Task: estimate the PBEsol+D3(BJ) result for In4Ag2Au (space group #12) (remark: doubtful: it includes the strain energy of another functional's geometry).
Answer: E_f -0.07 eV per atom

Q: What does HSE06+D3 give for Si2H2Cl4 (space group P21/c) (at 2 GPa)?
A: The average volume per atom is 20.6 A^3/atom.

Task: estimate the r2SCAN result for ZnGeN2 (space group #115).
Answer: E_f -0.29 eV per atom

Task: estimate the r²SCAN+rVV10 with HSE06 band edges result for V_S in PrCsS2 (space group #166) (in the growth that favours it most) (remark: further charges may be stable).
Answer: defect formation energy at mid-gap -0.55 eV

Task: estimate the r2SCAN result for cubic Laves phase Rh2La.
Answer: median phonon energy weighted by contribution to the resistivity at 77 K 11 meV

Q: What does r2SCAN give for Fe5Co2 (space group I4/mmm)?
A: The site-projected magnetic moment of Co is 2.01 Bohr magnetons.

Task: estimate the r2SCAN result for CaLaCu2Si2 (space group P-3m1).
Answer: ε2^inter(0.5 eV) 35, ε2^inter(0.75 eV) 40, ε2^inter(1 eV) 31, ε2^inter(1.25 eV) 21, ε2^inter(1.5 eV) 18 and ε2^inter(2 eV) 11

Q: What does r2SCAN give for AgInSe2O8 (space group #12)?
A: The electron density-of-states effective mass is 0.42 m0, the effective density of states in the conduction band at 300 K is 6.8e+18 cm^-3, the CB1–CB2 separation is 2.12 eV, the hole eff. mass is 6.0 m0, the hole density-of-states effective mass is 13 m0 and the 300 K effective density of valence-band states NV is 1.2e+21 cm^-3.

Q: What does CHGNet 0.3.0 (machine-learned potential) give for AsIn2AlO6 (space group R3)?
A: The frequency of the lowest Γ-point optical mode (negative values denote imaginary frequencies) is 78.52 cm-1.

Q: What does DD-RSH-CAM give for Ti on Al's site in Ca3Al3NbSi2O14 (space group P321)?
A: The charge-state transition level (+1/0) referenced to the VBM is 5.12 eV, the charge-state transition level (0/-1) referenced to the VBM is 6.10 eV and the charge-state transition level (0/-1) under the CBM is 1.58 eV.

Q: What does rSCAN give for TaW6Nb (space group P4/mmm)?
A: The average volume per atom is 16.2 A^3/atom.

Q: What does r²SCAN with HSE06 band edges give for interstitial Ru in wurtzite AlN (space group P63mc)?
A: The charge-state transition level (+3/+2) referenced to the VBM is 0.72 eV, the charge-state transition level (+3/+2) under the CBM is 4.88 eV, the charge-state transition level (+2/+1) referenced to the VBM is 3.52 eV, the charge-state transition level (+2/+1) under the CBM is 2.07 eV, the charge-state transition level (-1/-2) referenced to the VBM is 4.97 eV and the charge-state transition level (-1/-2) under the CBM is 0.63 eV.